Computed values

LaAgSe2 (P-421m); r2SCAN+rVV10; hole mass (in the ab plane) 0.82 m_e; hole mass (along c) 0.56 m_e
NbK2O3F (I4mm, No. 107); DFT-r2SCAN; hole mass (in the ab plane) 1.1 m_e
Tl2RbHCl4 (Fmm2, No. 42); r2SCAN+rVV10; hole mass (along c) 0.37 m_e; hole mass (along a) 0.39 m_e; hole mass (along b) 2.2 m_e
Ba2TeSe4 (P21/m); r2SCAN+rVV10; hole mass (along [101]) 0.37 m_e; hole mass (at 12° from [10−1]) 4.0 m_e; hole mass (along b) 6.5 m_e
PaCuBaS4 (P2_1/m, No. 11); DFT-r2SCAN; hole mass (along b) 0.31 m_e; hole mass (at 6° from a) 1.4 m_e; hole mass (at 6° from the normal to the ab plane) 13 m_e
KNaMgTe2 (I-4m2); r2SCAN+rVV10; hole mass (in the ab plane) 1.7 m_e; hole mass (along c) 0.38 m_e
Y6Sr2BaO12 (P-6, No. 174); DFT-r2SCAN; hole mass (in the ab plane) 10 m_e; hole mass (along c) 4.8 m_e
BiAg2LaS4 (P2/m, No. 10); DFT-r2SCAN; hole mass (at 15° from c) 0.21 m_e; hole mass (along b) 0.49 m_e; hole mass (at 15° from the normal to the bc plane) 0.57 m_e
Ca2BaF7 (C2/m, No. 12); DFT-r2SCAN; hole mass (at 18° from a) 1.5 m_e; hole mass (at 18° from the normal to the ab plane) 15 m_e; hole mass (along b) 19 m_e
BaCu4TiO17P4 (P42_12, No. 90); DFT-r2SCAN; hole mass (in the ab plane) 28 m_e; hole mass (along c) 45 m_e
AmNbO4 (P2/c); DFT-r2SCAN; hole mass (at 21° from [101]) 13 m_e; hole mass (at 19° from [10−1]) 41 m_e
MgCa5Cl12 (C2/m, No. 12); r2SCAN+rVV10; hole mass (normal to the ab plane) 0.81 m_e; hole mass (along a) 3.5 m_e; hole mass (along b) 3.5 m_e
Np3LiCs2O12 (R-3m, No. 166); DFT-r2SCAN; hole mass (in the ab plane) 4.1 m_e; hole mass (along c) 3.3 m_e
Ga2NiNa3O6 (C2/m, No. 12); r2SCAN+U; hole mass (along b) 12 m_e; hole mass (at 10° from the normal to the ab plane) 18 m_e; hole mass (at 10° from a) 30 m_e
ordered YAgSe0.5S1.5 (Cm, No. 8); DFT-r2SCAN; hole mass (along [101]) 0.62 m_e; hole mass (along b) 0.66 m_e; hole mass (at 22° from c) 0.71 m_e
PbNa2P2O7 (P-1, No. 2); DFT-r2SCAN; hole mass (at 5° from [101]) 2.8 m_e; hole mass (at 26° from [10−1]) 3.6 m_e; hole mass (at 3° from the normal to the ac plane) 19 m_e
Na3Cr2SbS6 (C2/m); DFT-r2SCAN; hole mass (at 5° from a) 1.4 m_e; hole mass (at 5° from the normal to the ab plane) 2.3 m_e; hole mass (along b) 2.8 m_e
silver molybdate (Cm, No. 8); DFT-r2SCAN; hole mass (at 21° from [101]) 1.8 m_e; hole mass (along b) 6.1 m_e; hole mass (along [10−1]) 9.7 m_e
TmNa3Br6 (C2, No. 5); r2SCAN+rVV10; hole mass (at 6° from the normal to the ab plane) 1.2 m_e; hole mass (at 6° from a) 4.5 m_e; hole mass (along b) 6.3 m_e
C18H34MnN4O14 (P-1, No. 2); r2SCAN+rVV10; hole mass (at 7° from b) 27 m_e
ordered LiBa0.5Ca0.5P (P-3m1, No. 164); DFT-r2SCAN; hole mass (in the ab plane) 0.70 m_e; hole mass (along c) 0.17 m_e
PtSi64 (R-3m, No. 166); DFT-r2SCAN; hole mass (in the ab plane) 0.26 m_e; hole mass (along c) 1.1 m_e
RbCmSe4 (P4/nbm, No. 125); r2SCAN+rVV10; hole mass (in the ab plane) 0.40 m_e
Sr2CuH2Se4O12 (P-1, No. 2); DFT-r2SCAN; hole mass (at 11° from the normal to the bc plane) 41 m_e
LaBaON (Pmc2_1, No. 26); DFT-r2SCAN; hole mass (along a) 0.66 m_e; hole mass (along c) 2.5 m_e; hole mass (along b) 7.6 m_e
Y3SbO7 (P-1, No. 2); DFT-r2SCAN; hole mass (at 2° from the normal to the ac plane) 1.9 m_e; hole mass (at 3° from a) 5.6 m_e; hole mass (at 2° from c) 18 m_e
Sc2CaS4 (Pnma, No. 62); DFT-r2SCAN; hole mass (along a) 0.39 m_e; hole mass (along c) 1.3 m_e; hole mass (along b) 2.4 m_e
SrBiGaO4 (Cmcm); DFT-r2SCAN; hole mass (along c) 0.28 m_e; hole mass (along b) 2.2 m_e; hole mass (along a) 6.7 m_e
PbBAsO5 (P31); DFT-r2SCAN; hole mass (in the ab plane) 5.4 m_e; hole mass (along c) 1.5 m_e
InBa2F8 (C2/m, No. 12); DFT-r2SCAN; hole mass (at 13° from [10−1]) 11 m_e; hole mass (at 29° from the normal to the ab plane) 13 m_e; hole mass (along b) 19 m_e
pyridine iodine monochloride (P2_1/m, No. 11); r2SCAN+rVV10; hole mass (at 14° from a) 3.8 m_e; hole mass (along b) 7.3 m_e; hole mass (at 14° from the normal to the ab plane) 19 m_e
C14H13AgBF4N5 (P-1); r2SCAN+rVV10; hole mass (at 2° from c) 9.2 m_e; hole mass (at 4° from the normal to the bc plane) 50 m_e